DFT results

compound & symmetry & case & method & remark & highest-frequency Γ mode without LO–TO splitting [cm-1] \\
\hline
orthorhombic Al2GeO5 & Cmcm, No. 63 & - & r²SCAN & without LO-TO splitting & 922 \\
cubic TiNi2 & Fd-3m, No. 227 & - & r²SCAN & without LO-TO splitting & 412 \\
trigonal CaInO6I & P312, No. 149 & - & GAM & without LO-TO splitting & 679 \\
rhombohedral B7PAs2Sb4 & R3m, No. 160 & - & PET-OMAD-S (machine-learned potential) & without LO-TO splitting & 747 \\
rhombohedral Ga3Cd2 & R-3m, No. 166 & - & GGA-PBEsol & without LO-TO splitting & 127 \\
tetragonal ordered Sn0.25Ge0.75Se2 & P-4, No. 81 & - & PET-MAD-S 1.6 (machine-learned potential) & without LO-TO splitting & 298 \\
orthorhombic SrAs & Immm, No. 71 & - & r²SCAN & without LO-TO splitting & 252 \\
orthorhombic lutetium tantalate & Cmc21, No. 36 & with the lattice vectors of LaTaO4 & r²SCAN & without LO-TO splitting & 878 \\
ZrTiNSe & P-6m2 & - & MACE-MPA-0 (machine-learned potential) & without LO-TO splitting & 418 \\
hexagonal La3MnInS7 & P63, No. 173 & - & r²SCAN & without LO-TO splitting & 358 \\
monoclinic calcium pyroborate & P21/c, No. 14 & - & r²SCAN & without LO-TO splitting & 1470 \\
orthorhombic Na2MgMnF6 & Pna21, No. 33 & - & r2SCAN+U & without LO-TO splitting & 523 \\
anti-bixbyite magnesium phosphide & - & - & r²SCAN & without LO-TO splitting & 388 \\
Co2N & Pnnm & - & rev-vdW-DF2 & without LO-TO splitting & 626 \\
tetragonal Zn2SnGeN4 & I-4, No. 82 & - & r²SCAN & without LO-TO splitting & 720 \\
Pb3Zn3Se4Te2 & P3m1 & - & PET-OMAD-S (machine-learned potential) & without LO-TO splitting & 204 \\